DFT results

- SrMn3(P2O7)2 (P21/c): r2SCAN+U average second-order on-site IFC of Sr atoms 86 N/m, average second-order on-site IFC of Mn atoms 136 N/m, average second-order on-site IFC of P atoms 1016 N/m, average second-order on-site IFC of O atoms 351 N/m
- La2Co3 (Cmce): DFT-r2SCAN reflectance at 450 nm 57 %, reflectance at 550 nm 57 %, reflectance at 633 nm 58 %, reflectance at 650 nm 58 %
- Ga2PdSr8 (No. 12): DFT-r2SCAN plasma energy 1.61 eV, √⟨v_F²⟩ 2.27 ×10⁵ m/s, ρ·λ 47.1 ×10⁻¹⁶ Ω m², lowest Drude plasma frequency 1.48 eV, largest principal value of ω_p 1.72 eV, figure of merit ρλ along the optimal transport axis 42.5 ×10⁻¹⁶ Ω m²
- 1T-ZrS2 (P-3m1), Nb on Zr's site: r2SCAN+rVV10 with HSE06 band edges ZPL energy for hole capture by the 0 charge state 1.01 eV, relaxation energy E_rel (hole capture, initial charge 0) 0.28 eV, average phonon energy for hole capture in charge state 0 35 meV, lower bound on the Huang–Rhys factor S for hole capture in charge state 0 7.8, classical activation energy for non-radiative capture of a hole by the defect with charge 0 0.48 eV, emission peak energy for radiative hole capture in charge state 0 0.73 eV
- SnBa2Te3 (No. 15), n-type carriers: r2SCAN + spin-orbit coupling 300 K Seebeck coefficient when doped to 1e+18 carriers per cubic centimeter -536 μV K⁻¹, 300 K Seebeck coefficient when doped to 1e+19 carriers per cubic centimeter -339 μV K⁻¹, 300 K Seebeck coefficient when doped to 1e+20 carriers per cubic centimeter -154 μV K⁻¹, 300 K Seebeck coefficient when doped to 1e+21 carriers per cubic centimeter -47 μV K⁻¹
- Cd2La (No. 191): DFT-PBEsol magnetization M 0.00 μB per atom
- V2CaSrO7 (No. 5), at the lattice parameters of CaCdV2O7: DFT-HSE06 calculated smallest direct gap 5.165 eV
- Ti2Si5C7 (R3m): GFN1-xTB (tight binding) hole effective mass (harmonic mean over directions) 1.502 m_e